NaNiTe in P4/nmm was studied in r2SCAN+rVV10, where its density equals 5.57 g/cm³, its cohesive energy equals 3.31 eV/atom and its Fermi-level density of states equals 0.16 per eV per atom.

Within r²SCAN, Au2K in P6/mmm is found to have a density of 8.60 g/cm³, a cohesive energy of 2.81 eV/atom and a Fermi-level density of states of 0.20 per eV per atom.

Nb4HfSb3Te in Cm was studied in r²SCAN, where its density equals 8.68 g/cm³, its formation energy with respect to competing phases equals 52 meV atom⁻¹, its cohesive energy equals 5.11 eV/atom and its Fermi-level density of states equals 0.34 per eV per atom.

VLuB4 in Cmmm was studied in PBE, where its density equals 7.73 g/cm³, its formation energy with respect to competing phases equals -15 meV atom⁻¹, its cohesive energy equals 6.49 eV/atom and its Fermi-level density of states equals 0.17 per eV per atom.

RbLuInF7 in Cc was studied in r²SCAN, where its density equals 5.53 g/cm³ and its cohesive energy equals 4.85 eV/atom.

MgCa2F6 in P312 was studied in r²SCAN, where its density equals 2.90 g/cm³, its formation energy with respect to competing phases equals 88 meV atom⁻¹ and its cohesive energy equals 5.26 eV/atom.

Within PBE, Ir5Sc2B3 in P4/mbm is found to have a density of 13.56 g/cm³, a cohesive energy of 7.12 eV/atom and a Fermi-level density of states of 0.10 per eV per atom.

RbAuTe in Cmcm was studied in PBE, where its density equals 5.47 g/cm³, its formation energy with respect to competing phases equals 12 meV atom⁻¹ and its cohesive energy equals 2.75 eV/atom.

Within r2SCAN+rVV10, PdAg2Br6 in C2/m is found to have a density of 5.68 g/cm³, a formation energy with respect to competing phases of -7 meV atom⁻¹ and a cohesive energy of 2.56 eV/atom.

HfSiS in P4/nmm was studied in r²SCAN, where its density equals 7.94 g/cm³, its formation energy with respect to competing phases equals -74 meV atom⁻¹, its cohesive energy equals 5.92 eV/atom and its Fermi-level density of states equals 0.12 per eV per atom.

CdRb2O2 in Pbcn was studied in r²SCAN, where its density equals 4.94 g/cm³, its formation energy with respect to competing phases equals -23 meV atom⁻¹ and its cohesive energy equals 2.90 eV/atom.

AgCs3Te in P3m1 was studied in r2SCAN+rVV10, where its density equals 3.98 g/cm³, its formation energy with respect to competing phases equals 113 meV atom⁻¹ and its cohesive energy equals 2.24 eV/atom.